{"compound": "BaPtWO6", "space_group": "P312", "method": "DFT (r2SCAN)", "rate of change of the band gap with pressure [meV/GPa]": 6.3, "computed band gap volume deformation potential [eV]": -0.57, "computed rate of change of the minimum vertical gap with the natural logarithm of volume [eV]": -0.60, "inverse volume compressibility [GPa]": 91.6}
{"compound": "RbCuTiTe2Se", "space_group": "P21/m", "method": "r2SCAN+rVV10", "V/N [Å³ per atom]": 27.0}
{"compound": "CsKZrS3", "space_group": "C2/c", "system": "sulfur-site fluorine, Wyckoff position 4e at (0, 0.79, 0.25)", "method": "r2SCAN+rVV10 with HSE06 band edges", "remark": "further charges may be stable", "zero-phonon line (ZPL) for hole capture at q = 0 [eV]": 2.19, "Franck–Condon shift for hole capture at charge 0 [eV]": 0.60, "average phonon energy for hole capture in charge state 0 [meV]": 32, "lower-bound estimate of the Huang–Rhys parameter S for hole trapping in charge state 0": 19.1, "classical energy barrier for hole capture by multiphonon emission at charge 0 [eV]": 1.04, "PL peak position for radiative hole capture by the 0 charge state [eV]": 1.58}
{"compound": "BaMgGa3", "space_group": "I-4m2", "method": "DFT (r2SCAN)", "spectral reflectance R(λ) at 450 nm [%]": 58, "spectral reflectance R(λ) at 550 nm [%]": 56, "spectral reflectance R(λ) at 633 nm [%]": 56, "spectral reflectance R(λ) at 650 nm [%]": 56}
{"compound": "BaSmAuTe3", "space_group": "Cmcm", "method": "r2SCAN+rVV10", "remark": "4f levels left out", "E_above_hull [meV/atom]": 0.0, "crystal density [g/cm^3]": 7.46, "E_form (SOC) [eV atom⁻¹]": -1.455}
{"compound": "calcite-type VBO3", "system": "start: r²SCAN", "method": "spin-polarised G₀W₀@r2SCAN (with r2SCAN+U's spin-orbit coupling added)", "energy separation between spin-up and spin-down conduction band minima from single-shot GW on r2SCAN with SOC [eV]": 1.32, "position of the lowest empty d state relative to the CBM from r²SCAN-based G₀W₀ with spin-orbit coupling [eV]": 0.00}
{"compound": "MgZrAuZn", "space_group": "F-43m", "method": "DFT (r2SCAN)", "V/N [Å³ per atom]": 18.1}
{"compound": "ordered CdSn0.5Ge0.5P2", "space_group": "I-4", "system": "+2.4% (100) biaxial strain", "method": "hybrid DFT (HSE06)", "c lattice constant [Å]": 11.50, "crystal density [g/cm^3]": 4.574, "average nearest-neighbor distance [Å]": 2.437, "min. Sn–1NN distance [Å]": 2.529, "distance from tin to the furthest atom in its first coordination sphere [Å]": 2.539, "lattice strain perpendicular to the (100) planes [%]": -2.501}
{"compound": "scheelite-type CaMoO4", "space_group": "I4_1/a", "lab value": "refractive index = 1.974 (powellite, tetragonal, at 589 nm), size of the birefringence = 0.011 (powellite, at 589 nm)", "method": "DFT (r2SCAN)", "ε∞": 3.75, "ε0 − ε∞": 7.12, "refraction index": 1.94, "refractive index anisotropy (Δn)": 0.003, "sub-bandgap reflectance": 0.102, "high-frequency polarizability α∞ [Å³ per formula unit]": 8.87}
{"compound": "UPd5Al2", "space_group": "I4/mmm", "method": "DFT (r2SCAN)", "elongation at peak tensile stress [%]": 24, "ideal strength under tension parallel to c [GPa]": 18.86}
{"compound": "ZrTiCo11", "space_group": "Imm2", "method": "DFT (r2SCAN)", "NN Co–Co separation [Å]": 2.29, "distance between the nearest titanium and cobalt atoms [Å]": 2.38, "distance between the nearest zirconium and cobalt atoms [Å]": 2.79}
{"compound": "MoO3 on SiH", "method": "r2SCAN+rVV10 with HSE06 band edges", "remark": "unreliable, as it has next to no gap", "conduction band offset (MoO3 relative to SiH) [eV]": -2.27}
{"compound": "Rb2Pb2TeO6", "space_group": "C2/m", "method": "r2SCAN + spin-orbit coupling", "spin-splitting energy ΔE (VB) [meV]": 0.00, "valence-band linear Rashba/Dresselhaus spin-splitting coefficient [eV Å]": 0.00, "spin splitting ΔCB [meV]": 0.00, "coefficient α of the linear-in-k spin splitting in the conduction band [eV Å]": 0.00}
{"compound": "YAlHfN2", "space_group": "C2/m", "method": "BEEF-vdW", "near-Fermi-level density of states (DOS, window half-width ≈ 0.4 eV) [states/eV per atom]": 0.419, "energy relative to the composition-weighted average of Al2HfN2 and Y2HfN2 in their R-3m forms [meV/atom]": -52.88}
{"compound": "TaWVC3", "space_group": "R3", "method": "r2SCAN+SOC", "near-Fermi-level density of states (DOS, window half-width ≈ 0.2 eV) [states/eV per atom]": 0.752}
{"compound": "Cu5ZnAl2", "space_group": "P4/mmm", "method": "DFT (r2SCAN)", "density of states at the Fermi energy [per eV per atom]": 0.23}
{"compound": "KBiSTe", "space_group": "R3m", "system": "(11-20) face, 6.4 Å thick film", "method": "HSE12", "E_vac − E_VBM [eV]": 4.92}
{"compound": "Mg2In2Bi", "space_group": "P-1", "method": "r2SCAN+rVV10", "unscreened Drude plasma energy [eV]": 7.18, "minimum unscreened plasma energy over polarizations [eV]": 6.69, "position of the lowest plasmon resonance [eV]": 11.32, "localized surface plasmon resonance quality factor −ε1/ε2 at 633 nm": 0.87, "solar absorptance of an opaque sample [%]": 21, "light transmittance τv of a 10 nm layer [%]": 13}
{"compound": "ScZrRh", "space_group": "Cmcm", "method": "DFT (r2SCAN)", "unscreened Drude plasma energy [eV]": 3.93, "minimum unscreened plasma energy over polarizations [eV]": 2.61, "position of the lowest plasmon resonance [eV]": 13.82, "localized surface plasmon resonance quality factor −ε1/ε2 at 633 nm": 0.23, "solar absorptance of an opaque sample [%]": 40, "light transmittance τv of a 10 nm layer [%]": 25}
{"compound": "Ti3GeO8", "space_group": "Cmmm", "method": "DFT (r2SCAN)", "crystal density [g/cm^3]": 4.69, "energy relative to competing phases [meV/atom]": 32, "cohesion energy [eV atom⁻¹]": 6.29}
{"compound": "Sn4AsTe3", "space_group": "P4/mmm", "method": "r2SCAN+rVV10", "average volume of tin atoms by Bader partitioning [Å³]": 24.8, "average volume of arsenic atoms by Bader partitioning [Å³]": 29.7, "average volume of tellurium atoms by Bader partitioning [Å³]": 35.6}
{"compound": "Cu2Au5In", "space_group": "I4/mmm", "method": "DFT (r2SCAN)", "average volume of copper atoms by Bader partitioning [Å³]": 12.1, "average volume of gold atoms by Bader partitioning [Å³]": 18.6, "average volume of indium atoms by Bader partitioning [Å³]": 15.3}
{"compound": "BAs", "system": "interstitial chromium diffusion, zinc-blende, q = +1, unpaired electrons: 5", "method": "RPA+ on HSE06's orbitals", "remark": "this method missed its lab check", "migration energy barrier for 3D percolation [eV]": 1.67}
{"compound": "Zr3NiIr2Zn2Ga", "space_group": "Amm2", "method": "DFT (r2SCAN)", "average volume of zirconium atoms by Bader partitioning [Å³]": 13.4, "average volume of nickel atoms by Bader partitioning [Å³]": 15.6, "average volume of iridium atoms by Bader partitioning [Å³]": 23.8, "average volume of zinc atoms by Bader partitioning [Å³]": 14.9, "average volume of gallium atoms by Bader partitioning [Å³]": 15.7}